First-principles data

hexagonal H3NiSr in P6_3/mmc, (0001) surface plane, no spin
functional: DFT (r2SCAN)
surface energy: 0.8 J/m²

rhombohedral Al3Hf2Zn in R-3m, (02-21) surface plane
functional: DFT (r2SCAN)
surface energy: 1.9 J/m²

trigonal Mg2O3Zn in P-3m1, (10-11) surface plane, terminated by a half layer of Zn over O
functional: DFT (r2SCAN)
surface energy: 1.5 J/m²

Cd6BeNiCr16S32 in Cm, (11-3) surface
functional: DFT (r2SCAN)
remark: may be polar
surface energy: 0.9 J/m²

tetragonal Ba4Ca5Sr4 in I4/m, (100) surface plane, 22.2 Å film
functional: hybrid DFT (HSE06)
remark: doubtful: it includes the strain energy of another functional's geometry
surface energy: 0.3 J/m²

trigonal Ca9O12Y2 in P-3m1, (0001) surface plane
functional: DFT (r2SCAN)
surface energy: 1.5 J/m²

ferroelectric perovskite cadmium titanium oxide in Pna2_1, (102) surface plane
functional: DFT (r2SCAN)
surface energy: 1.2 J/m²

cubic MgPt3 in Pm-3m, (211) surface plane
functional: r2SCAN+rVV10
surface energy: 2.2 J/m²

orthorhombic holmium aluminate, (121) surface plane
functional: DFT (r2SCAN)
surface energy: 1.7 J/m²

orthorhombic Cl4Cs2Mg in Pnma, (001) surface plane, terminated by Cs over 2 Cl
functional: r2SCAN+rVV10
surface energy: 0.2 J/m²

tetragonal Co4V in I4/m, (110) surface plane
functional: DFT (r2SCAN)
surface energy: 2.8 J/m²

orthorhombic CrNiSi4Sm2 in Pmmn, (001) surface plane
functional: DFT (r2SCAN)
surface energy: 1.7 J/m²

tetragonal CdCu2S4Si in I-42m, (001) surface plane
functional: DFT (r2SCAN)
remark: may be polar
surface energy: 1.3 J/m²

orthorhombic O6TiZr2 in Pbcn, (110) surface plane
functional: DFT (r2SCAN)
surface energy: 1.2 J/m²

AuCu3-type In3Sc in Pm-3m, (110) surface plane, terminated by a half layer of In over ScIn
functional: DFT (r2SCAN)
surface energy: 0.8 J/m²

InSnTe2 in R-3m, (21-34) surface
functional: r2SCAN+rVV10
surface energy: 0.4 J/m²

cubic Ca6GeO8 in Fm-3m, (211) surface plane
functional: DFT (r2SCAN)
surface energy: 1.4 J/m²

monoclinic Ge4Hf2Ti3 in P2_1/c, (010) surface plane, 6.8 Å film
functional: DFT-PBEsol
surface energy: 2.3 J/m²

cubic Hg12Mg17 in I-43m, (110) surface plane
functional: DFT (r2SCAN)
surface energy: 0.6 J/m²

HfZrRuPtSb2 in Pmm2, (111) surface
functional: DFT (r2SCAN)
remark: may be polar
surface energy: 1.9 J/m²

rhombohedral BHo2Pt6 in R-3m, (0001) surface plane
functional: DFT (r2SCAN)
surface energy: 1.2 J/m²

tetragonal ordered BeTe0.5Se0.5 in I-42d, (110) surface plane
functional: DFT (r2SCAN)
surface energy: 0.5 J/m²

CaBe2Ge2-type Pd2Sb2Sr, (113) surface plane
functional: r2SCAN+rVV10
surface energy: 0.9 J/m²

monoclinic Co3Ni2Pt in C2/m, (100) surface plane, 11.4 Å film
functional: DFT (LDA)
remark: doubtful: it includes the strain energy of another functional's geometry
surface energy: 3.0 J/m²